Computed values

## ScV₃O₉ in C2/c
r²SCAN+rVV10 results
unit-cell volume (52 atoms): 832.5 Å³

## Y₃Zn₂Ag in P3̄m1
DFT-LDA results
volume of the unit cell (6 atoms): 126.5 Å³

## InGa2P2Sb in Cm
r2SCAN meta-GGA results
unit cell volume (Z = 2): 295.6 Å³
volume per atom: 24.63 Å³

## CsH₄BO₄ in I4̄
DFT (PBE) results
cell volume V (20 atoms): 240.2 Å³
volume per atom: 12.01 Å³

## Y2ZnFe3 in R-3m
rVV10 results
cell volume V (hexagonal axes): 301.4 Å³
number of formula units Z: 3
volume per atom: 16.75 Å³

## NbWCSi in Pmm2
r2SCAN meta-GGA results
cell volume V (Z = 1): 54.64 Å³

## YScInAlO₆ in R3
SCAN results
cell volume V (hexagonal axes): 352.1 Å³
number of formula units Z: 3

## PdPtGe₂ in Pmn2₁
DFT (PBEsol) results
conventional cell volume (8 atoms): 128.1 Å³
volume per atom: 16.01 Å³

## AgMoO₃ in Pm3̄m
SevenNet-l3i5 (machine-learned potential) results
cell volume (5 atoms): 63.10 Å³

## Mn₃Ta₂O₈ in I4₁/a
optB86b-vdW results
volume of the conventional unit cell (104 atoms): 1236 Å³

## Hf₃Ge₃N₈ in R3̄m
mBEEF results
unit-cell volume (hexagonal axes): 483.5 Å³
number of formula units Z: 3

## NaOH in Pbcm
r²SCAN+D3 results
unit-cell volume: 110.5 Å³
number of formula units Z: 4